Bi2S4Sr (R-3m, #166)
functional: rVV10
remark: without LO-TO splitting
highest optical phonon frequency at Γ: 255 cm^-1

Gd2Zr2O7 (gadolinium zirconate) (C2/m, #12)
functional: rigid-ion Morse (force field)
remark: without LO-TO splitting
highest optical phonon frequency at Γ: 1024 cm^-1